Simulation summary

copper phosphide Cu3P11 (No. 8) by r²SCAN → Fröhlich coupling constant α for electrons 0.039, conduction-band polaron binding energy 1.1 meV, electron polaron mass 0.48 m0, α_h 0.039, hole polaron binding energy 1.1 meV, hole effective mass including the polaron correction 0.43 m0
lithium zirconium fluoride Li2ZrF6 (No. 15) by r²SCAN → Fröhlich coupling constant α for electrons 16.8, average LO phonon energy 66 meV
strontium carbide Sr2C3 (No. 43) by r²SCAN → Fröhlich coupling constant α for electrons 1.84, conduction-band polaron binding energy 92 meV, electron polaron mass 2.2 m0, α_h 1.66, hole polaron binding energy 83 meV, hole effective mass including the polaron correction 1.7 m0
Cu2MgSiSe2S2 (C2) by r²SCAN → Fröhlich coupling constant α for electrons 0.332, conduction-band polaron binding energy 14 meV, electron polaron mass 0.23 m0, α_h 0.697, hole polaron binding energy 29 meV, hole effective mass including the polaron correction 1.2 m0
magnesium phosphide MgP2 (No. 96) by r²SCAN → Fröhlich coupling constant α for electrons 0.653, conduction-band polaron binding energy 25 meV, average LO phonon energy 39 meV
TiCoBi intermetallic (No. 216) by r²SCAN → Fröhlich coupling constant α for electrons 0.482, conduction-band polaron binding energy 18 meV, electron polaron mass 2.1 m0, α_h 0.344, hole polaron binding energy 13 meV, hole effective mass including the polaron correction 1.1 m0
gallium telluride GaTe (No. 160) by r²SCAN+rVV10 and r²SCAN → Fröhlich coupling constant α for electrons 0.225, conduction-band polaron binding energy 5.6 meV, electron polaron mass 0.27 m0, α_h 0.267, hole polaron binding energy 6.7 meV, hole effective mass including the polaron correction 0.26 m0
ordered Sr0.5Ca0.5P (No. 189) by r²SCAN+rVV10 and r²SCAN → Fröhlich coupling constant α for electrons 0.850, conduction-band polaron binding energy 30 meV, electron polaron mass 0.46 m0, α_h 0.871, hole polaron binding energy 31 meV, hole effective mass including the polaron correction 0.66 m0
copper gallium tin sulfide CuGaSnS4 (No. 82) by r²SCAN → Fröhlich coupling constant α for electrons 0.379, conduction-band polaron binding energy 13 meV, electron polaron mass 0.25 m0, α_h 0.798, hole polaron binding energy 27 meV
strontium bismuth rhodium oxide Sr3BiRhO6 (No. 167) by r²SCAN → Fröhlich coupling constant α for electrons 5.58, α_h 3.61, hole polaron binding energy 183 meV, hole effective mass including the polaron correction 5.1 m0, average LO phonon energy 48 meV
lanthanum zirconium sulfide La2ZrS5 (No. 62) by r²SCAN → Fröhlich coupling constant α for electrons 1.37, conduction-band polaron binding energy 48 meV, electron polaron mass 1.0 m0, α_h 1.14, hole polaron binding energy 40 meV, hole effective mass including the polaron correction 0.66 m0
ScBa2O3F (No. 107) by r²SCAN → Fröhlich coupling constant α for electrons 2.61, conduction-band polaron binding energy 148 meV, electron polaron mass 0.96 m0, α_h 5.89, average LO phonon energy 55 meV
SnRbIO6 (No. 182) by r²SCAN → Fröhlich coupling constant α for electrons 2.81, conduction-band polaron binding energy 136 meV, electron polaron mass 1.1 m0, average LO phonon energy 47 meV
lead zinc fluoride PbZnF6 (No. 148) by r²SCAN → Fröhlich coupling constant α for electrons 3.63, conduction-band polaron binding energy 151 meV, electron polaron mass 1.5 m0, α_h 8.18, average LO phonon energy 40 meV
MgCd4Te5 (I-4m2) by r²SCAN+rVV10 and r²SCAN → Fröhlich coupling constant α for electrons 0.365, conduction-band polaron binding energy 8.1 meV, electron polaron mass 0.12 m0, α_h 0.780, hole polaron binding energy 17 meV, average LO phonon energy 22 meV
SrCuScTe2Se (Cmcm) by r²SCAN+rVV10 and r²SCAN → Fröhlich coupling constant α for electrons 0.963, conduction-band polaron binding energy 24 meV, electron polaron mass 0.64 m0, α_h 0.841, hole polaron binding energy 21 meV, hole effective mass including the polaron correction 0.41 m0